Computed values

Cs2Pb2(CO3)TeF2 (P-6m2, No. 187) was studied in r2SCAN meta-GGA, where its net magnetic moment μ equals 0.00 Bohr magnetons per atom.

Within r2SCAN+U, CeZr2MoO8 (Cmmm, No. 65) is found to have a net magnetic moment μ of 0.00 Bohr magnetons per atom.

Within GGA-PBEsol, A15 Fe (Pm-3n) (-1.2% biaxial strain in the (001) plane) is found to have a net magnetic moment μ of 2.01 Bohr magnetons per atom. As measured, unstrained Fe (Im-3m) has a saturation moment per atom of 2.2 μB (bulk).

Within r2SCAN meta-GGA, Hf2MnZn (P4/mmm, No. 123) is found to have a net magnetic moment μ of 0.00 Bohr magnetons per atom.

Na2Sr3US6 (C2/m, No. 12) was studied in r2SCAN+rVV10, where its net magnetic moment μ equals 0.00 Bohr magnetons per atom.

Within r2SCAN meta-GGA, Fe3In5O12 (P-6m2, No. 187) is found to have a net magnetic moment μ of 0.00 Bohr magnetons per atom.

LiTiSi2O6 pyroxene was studied in r2SCAN meta-GGA (remark: the magnetic order is undecided), where its net magnetic moment μ equals 0.10 Bohr magnetons per atom.

Within r2SCAN meta-GGA, SrCuMnS3 (P21/m, No. 11) is found to have a net magnetic moment μ of 0.67 Bohr magnetons per atom.

Within r2SCAN meta-GGA, Ti5Ga2Si (I4/mcm) is found to have a net magnetic moment μ of 0.52 Bohr magnetons per atom.

Within r2SCAN meta-GGA, K2PbO3 (Cmc21) is found to have a net magnetic moment μ of 0.00 Bohr magnetons per atom.

Within r2SCAN meta-GGA, FeNiIr2 (I4/mmm, No. 139) is found to have a net magnetic moment μ of 0.00 Bohr magnetons per atom.

Pt5Ga2Si8 (I4/m) was studied in r2SCAN meta-GGA, where its net magnetic moment μ equals 0.00 Bohr magnetons per atom.

A film with its surfaces parallel to the (001) planes of Pd2AuCu2 (thickness ≈ 9 Å, indexed as {110} in the underlying tetragonal cell, Ni substituted for the outermost Pd) was studied in GGA-PBEsol, where its net magnetic moment μ equals 0.06 Bohr magnetons per atom.

Within r2SCAN+rVV10, Al4(P2S6)3 (C2, No. 5) is found to have a net magnetic moment μ of 0.00 Bohr magnetons per atom.

Sr3SnOSe4 (Pnma) was studied in r2SCAN meta-GGA, where its net magnetic moment μ equals 0.00 Bohr magnetons per atom.

TaFe7 (Fm-3m, No. 225) (with the lattice vectors of TaPd7) was studied in DFT-LDA, where its net magnetic moment μ equals 2.04 Bohr magnetons per atom.